First-principles data

HfMoGe in Pnma, +1% strain applied along the [010] axis | SevenNet-l3i5 (machine-learned potential) | lowest optical phonon at the zone centre (negative if imaginary): 69.12 cm⁻¹
Zr6Os7Ga16 in Fm-3m | r²SCAN | energy of formation: -0.40 eV/atom
K2HgSnSe4 in I-42m | HSE06 | computed least direct gap: 2.44 eV
A15 V3Au, substitutional Lu on the Au site (Lu_Au), Lu doping level: 25% | PBEsol+DMFT | largest lasting moment of a d shell in the paramagnet: 0.451 μB | largest instantaneous moment of a d shell: 1.998 μB
delafossite silver chromite in R-3m | r2SCAN+U | electron density of states mass: 1.2 m_e | effective density of conduction states at 300 K: 3.3e+19 per cm³ | distance to the next conduction band of its spin: 0.64 eV | hole mass: 4.3 m_e | hole density of states mass: 14 m_e | effective density of valence states at 300 K: 1.3e+21 per cm³
P4_2/nmc ZrO2(100)/P4_2/mnm GeO2(100) stack | r2SCAN+rVV10 | work of separation: 0.58 J/m² | shortest distance across: 2.48 Å | interface dipole: 0.04 eV
Np2O(PO4)2 in Cmce | r²SCAN | nearest neighbours (P–O): 1.51 Å | nearest neighbours (Np–O): 2.07 Å
Ti10C9 in C2/c | r²SCAN | elastic constant (C46): -6.6 GPa
LaScIn2 in P4/mmm | r²SCAN | computed band gap: 0.00 eV
MgCd3S4 in R3m, -4.5% biaxial strain in the (10-10) plane, other dimensions held | HSE06 | mean distance to the nearest neighbour: 2.434 Å | shortest distance from Mg to its first shell of neighbours: 2.369 Å | longest distance from Mg to its first shell of neighbours: 2.419 Å
Si2BAs in I-42d, temp. 600 K | r²SCAN | median free path (heat carriers): 160 nm | median speed (heat carriers): 4.2 km/s | median lifetime (heat carriers): 31 ps
phoenicochroite (basic lead chromate) | a fit to the RPA's screening (on r2SCAN's bands) | inverse range of the screening: 1.28 Å⁻¹
Ho2HgO4 in C2/m, at 300 K | r²SCAN | frequency below which heat is carried in 100 nm grains (50%): 65 cm-1 | frequency below which heat is carried in 100 nm grains (90%): 180 cm-1
Rb3K2PuO6 in C2/m | r²SCAN | mean electron mass: 31.00 m_e
CaZnH4 in Cmcm | r2SCAN with spin–orbit coupling | valence spin splitting: 0.00 meV | valence spin splitting coefficient α: 0.00 eV Å | conduction spin splitting: 0.00 meV | conduction spin splitting coefficient α: 0.00 eV Å
BN in F-43m, S on N's site next to interstitial H | HSE06 (remark: S_N–H_i(+2) is lower with its parts further apart) | transition level above valence band (+2/0): 2.53 eV | transition level below conduction band (+2/0): 3.26 eV
SrAg6Zn2 in P4/mmm | r²SCAN | plasma frequency: 5.35 eV | rms Fermi velocity: 7.88 ×10⁵ m/s | resistivity times mean free path: 14.4 ×10⁻¹⁶ Ω m² | lowest plasma frequency: 4.63 eV | highest plasma frequency: 5.68 eV | resistivity times mean free path along best axis: 12.9 ×10⁻¹⁶ Ω m²
KMgPdCl6 in C2 | r2SCAN+rVV10 | distance to the next valence band of its spin: 0.89 eV
CuHg2GaS4 in I-4, Ga on Cu's site, in the growth that favours it most | r2SCAN with HSE06 band edges (remark: further charges may be stable) | formation energy with Fermi level at valence band top (charge +2): -1.06 eV | formation energy with Fermi level at valence band top (charge +1): -0.10 eV | formation energy with Fermi level at valence band top (charge 0): 0.87 eV
Cr4AgZnS8 in F-43m | r²SCAN | volume: 18.3 Å³/atom
Mo2Co3Si in P6_3/mmc | r²SCAN | Curie Weiss temperature: -48 K
Cs4BaSr3As2Sb2 in Fmm2 | r²SCAN | mean distance from Ba to its 4 nearest neighbours: 3.342 Å
Pd2Cu2Sb in R-3m | r²SCAN | resistivity times mean free path along worst axis: 12.9 ×10⁻¹⁶ Ω m²
ScTaIr6 in P4/mmm | r²SCAN | plasma frequency: 5.62 eV | rms Fermi velocity: 5.09 ×10⁵ m/s | resistivity times mean free path: 8.79 ×10⁻¹⁶ Ω m² | lowest plasma frequency: 5.55 eV | highest plasma frequency: 5.66 eV | resistivity times mean free path along best axis: 8.70 ×10⁻¹⁶ Ω m²